Computed values

Compound	Symmetry	Case	Method	ΔH_sol(Au) [eV]	ΔH_sol(Au) at saturation [eV]	ΔV_rel(Au) [Å^3]
NbFeSi2	Pbam	single gold impurity atom	DFT (r2SCAN)	1.09	1.09	7.8